Computed values

Calculations on Mg₃SbI₃ [Pm3̄m, no. 221] with r2SCAN+rVV10 yield a unit-cell volume (Z = 1) of 209.6 Å³. With HISS, we obtain for MgCd₂Zn₂O₅ [Cm, no. 8] a unit-cell volume of 265.0 Å³ and a number of formula units Z of 2.